At the r²SCAN level, monoclinic Ga₆V₅Ta₅ in Pm, No. 6 shows a volume of the conventional unit cell of 243.2 Å³ and a number of atoms in the cell of 16.

At the GGA-PBEsol level, monoclinic AuCu₂Mg₄Ge in C2/m, No. 12 shows a volume of the conventional unit cell of 262.6 Å³ and a number of atoms in the cell of 16.

At the r²SCAN level, Cr3Si-type PtV₃ shows a volume of the conventional unit cell of 109.8 Å³ and a number of atoms in the cell of 8.

At the r²SCAN level, orthorhombic PON in Cmcm, No. 63 shows a volume of the conventional unit cell of 203.8 Å³ and a number of atoms in the cell of 24.

At the r²SCAN level, monoclinic AgIrCa₄ in C2/c, No. 15 shows a volume of the conventional unit cell (Z = 4) of 695.0 Å³ and a volume per atom of 28.96 Å³.

According to r²SCAN, ThW2O8 in I4/m has a volume of the conventional unit cell of 426.8 Å³ and a number of formula units Z of 2.

At the GGA-PBEsol level, hexagonal CuTi in P6̄m2, No. 187 shows a volume of the conventional unit cell (Z = 1) of 27.51 Å³.

According to r²SCAN, triclinic CuBiBaF₇ in P1, No. 1 has a volume of the conventional unit cell (20 atoms) of 286.8 Å³.

At the SevenNet-l3i5 (machine-learned potential) level, tetragonal NiCo₂Cu₃ in P4/mmm, No. 123 shows a volume of the conventional unit cell (Z = 1) of 68.36 Å³.

According to r²SCAN, tetragonal Ga₇AuLa₂ in P4mm, No. 99 has a volume of the conventional unit cell (Z = 1) of 204.8 Å³.

At the PET-OMat-S+D3(BJ) (machine-learned potential) level, monoclinic In₂CdGeSb₃As in Cm, No. 8 shows a volume of the conventional unit cell (Z = 2) of 505.2 Å³.

At the PBE+U level, orthorhombic VSrKO₄ in P2₁2₁2₁, No. 19 shows a volume of the conventional unit cell of 453.6 Å³ and a number of formula units Z of 4.

According to r2SCAN+U, orthorhombic FeCsO₂ in P2₁2₁2₁, No. 19 has a volume of the conventional unit cell (Z = 4) of 298.7 Å³.

At the r²SCAN level, Au4Sn3Sb in I4/mmm shows a volume of the conventional unit cell of 369.3 Å³, a number of atoms in the cell of 16 and a volume per atom of 23.08 Å³.

According to r²SCAN, CsMg6Al5Te14 in P1 has a volume of the conventional unit cell of 894.9 Å³, a number of atoms in the cell of 26 and a volume per atom of 34.42 Å³.

At the HSE level, tetragonal AlCd₂CuS₄ in I4̄, No. 82 (remark: doubtful: two programs disagree under PBEsol) shows a volume of the conventional unit cell of 349.0 Å³, a number of formula units Z of 2 and a volume per atom of 21.81 Å³.

According to GGA-PBEsol, hexagonal ZnCdMgS₃ in P6₃mc, No. 186 has a volume of the conventional unit cell of 265.4 Å³, a number of formula units Z of 2 and a volume per atom of 22.11 Å³.

At the BEEF-vdW level, tetragonal Al₃BN₂P₂ in P4̄m2, No. 115 shows a volume of the conventional unit cell of 104.7 Å³ and a number of formula units Z of 1.

According to PET-OMAD-S (machine-learned potential), Pd7InGe2 in I4/mmm has a volume of the conventional unit cell of 316.9 Å³ and a number of atoms in the cell of 20.

According to MACE-MPA-0 (machine-learned potential), rhombohedral ZnSiSe₃ in R3c, No. 161 has a volume of the conventional unit cell (hexagonal axes, Z = 6) of 639.9 Å³ and a volume per atom of 21.33 Å³.

At the HSE06+D3 level, RbSnF3 in R3m shows a volume of the conventional unit cell (hexagonal axes, 15 atoms) of 314.7 Å³.

According to GGA-PBEsol, orthorhombic In₃AuNi₂ in Cmmm, No. 65 has a volume of the conventional unit cell of 220.7 Å³ and a number of formula units Z of 2.

At the r2SCANh level, orthorhombic TiCs₂O₃ in Cmcm, No. 63 shows a volume of the conventional unit cell (24 atoms) of 559.0 Å³ and a volume per atom of 23.29 Å³.

According to r2SCAN+SOC, hexagonal AlInPt₂Zn₄ in P6̄m2, No. 187 has a volume of the conventional unit cell (8 atoms) of 131.8 Å³.

According to GGA-PBEsol, MgNi2Si2 in Cmcm has a volume of the conventional unit cell of 277.6 Å³, a number of atoms in the cell of 20 and a volume per atom of 13.88 Å³.

At the N12 level, monoclinic K₃RbCs₂At₆ in Cm, No. 8 shows a volume of the conventional unit cell (Z = 2) of 1309 Å³ and a volume per atom of 54.55 Å³.

At the r²SCAN level, tetragonal InSrN in P4/nmm, No. 129 shows a volume of the conventional unit cell of 125.1 Å³ and a number of formula units Z of 2.

According to r2SCAN+rVV10, rhombohedral NpTb₃Cs₃S₈ in R3̄m, No. 166 has a volume of the conventional unit cell (hexagonal axes, Z = 3) of 1375 Å³.

At the r2SCAN+U level, monoclinic CrCs₃F₆ in C2/m, No. 12 shows a volume of the conventional unit cell of 416.4 Å³ and a number of atoms in the cell of 20.

According to vdW-DF3-opt1, hexagonal CdRbP in P6₃/mmc, No. 194 has a volume of the conventional unit cell (Z = 2) of 175.4 Å³ and a volume per atom of 29.23 Å³.

According to HSE, rhombohedral Sr₂SbBr in R3̄m, No. 166 has a volume of the conventional unit cell (hexagonal axes, Z = 3) of 447.7 Å³ and a volume per atom of 37.31 Å³.

According to GGA-PBE, LiNO3 in R-3c has a volume of the conventional unit cell (hexagonal axes, 30 atoms) of 301.2 Å³.